First-principles data

* hexagonal SnCuY3Se7 in P6_3: AMSET without the carriers' screening of phonons (r2SCAN's bands fitted to HSE06's, with spin-orbit coupling) electron mobility at 900 K (AMSET) 7 cm2/V·s, AMSET power factor at 900 K and optimal electron doping 6.4 μW/(cm K²), AMSET-predicted Seebeck coefficient α at 900 K for 10¹⁹ cm⁻³ electron doping -434 μV K⁻¹, maximum n-type thermoelectric figure of merit at 900 K for an assumed κ_L 0.47, AMSET-calculated n-type mobility at 900 K along the axis with the second-highest mobility 3 cm2/V·s, intrinsic electron–polar-phonon scattering rate at 900 K 309.3 per ps
* MgCd3Te8 in R-3, temperature: 900, bands: hse06, carriers: electrons, doping: 19: AMSET without the carriers' screening of phonons (r2SCAN's bands fitted to HSE06's, with spin-orbit coupling) electron mobility at 900 K (AMSET) 12 cm2/V·s, AMSET-calculated n-type mobility at 900 K along the axis with the second-highest mobility 11 cm2/V·s, relative contribution of polar optical phonons to electron scattering in the pure crystal at 900 K 95 %, intrinsic electron–polar-phonon scattering rate at 900 K 207.6 per ps, AMSET carrier mobility at an n-type doping level of 10¹⁹ cm⁻³ and T = 900 K 11 cm2/V·s, electrical conductivity at an electron concentration of 10¹⁹ cm⁻³ and 900 K (AMSET) 18 S/cm